Ni3Cu on amorphous ZrO2 by r²SCAN with HSE06 band edges (remark: a learned potential made the glass; doubtful) => p-type Schottky barrier height 3.618 eV
largely disordered Pb3Al on amorphous ZrO2 with 7 O/nm² between them by r²SCAN with HSE06 band edges (remark: a learned potential made the glass; doubtful) => p-type Schottky barrier height 3.363 eV
Ta₀.₇In₀.₃O₂.₂ deposited on GaN by r²SCAN with hybrid band edges (remark: a learned potential made the glass) => hole injection barrier 1.259 eV
crystalline Zr₃AlC₄ gate on HfSiO₄ by r²SCAN with HSE06 band edges (remark: a learned potential made the glass; doubtful) => p-type Schottky barrier height 4.895 eV
crystalline Ti₃Hf gate on Al₂O₃ by r²SCAN with HSE06 band edges (remark: a learned potential made the glass; doubtful) => p-type Schottky barrier height 4.87 eV
NbPt gate on HfO₂ by r²SCAN with HSE06 band edges (remark: a learned potential made the glass; doubtful) => p-type Schottky barrier height 3.82 eV
Sc₀.₈Ti₀.₂O₁.₆ deposited on 4H-SiC by r²SCAN with hybrid band edges (remark: a learned potential made the glass) => hole injection barrier 2.15 eV
largely disordered Sc₃Ti gate on Al₂O₃, interfacial oxygen 2 nm⁻² by r²SCAN with HSE06 band edges (remark: a learned potential made the glass; doubtful) => p-type Schottky barrier height 5.162 eV
Ti3Hf on amorphous HfO2 by r²SCAN with HSE06 band edges (remark: a learned potential made the glass; doubtful) => p-type Schottky barrier height 4.382 eV
PtZr gate on HfO₂ by r²SCAN with HSE06 band edges (remark: a learned potential made the glass; doubtful) => p-type Schottky barrier height 4.215 eV
Zn₀.₆Sn₀.₄O₁.₄ deposited on GaN by r²SCAN with hybrid band edges (remark: a learned potential made the glass) => hole injection barrier 0.831 eV
largely disordered AlTl gate on ZrO₂ by r²SCAN with HSE06 band edges (remark: a learned potential made the glass; doubtful) => p-type Schottky barrier height 4.275 eV
C2/c Cu6Sn5(001) on Fd-3m Bi2Sn2O7(110) by r²SCAN+rVV10 with HSE06 band edges (remark: this method failed a lab check: a barrier's change between two metals on one substrate) => p-type Schottky barrier height 3.05 eV
amorphous P0.7Ga0.3O2.2 on GaN by r²SCAN with hybrid band edges (remark: a learned potential made the glass) => hole injection barrier 1.928 eV
Mg₃Al gate on HfO₂ by r²SCAN with HSE06 band edges (remark: a learned potential made the glass; doubtful) => p-type Schottky barrier height 4.556 eV
Imm2 Cu2GeTe3(101) on R-3m Ge4As2Te7(0001) by r²SCAN+rVV10 with HSE06 band edges (remark: this method failed a lab check: a barrier's change between two metals on one substrate) => p-type Schottky barrier height -0.08 eV
crystalline Hf₃Ta gate on ZrO₂ by r²SCAN with HSE06 band edges (remark: a learned potential made the glass; doubtful) => p-type Schottky barrier height 4.378 eV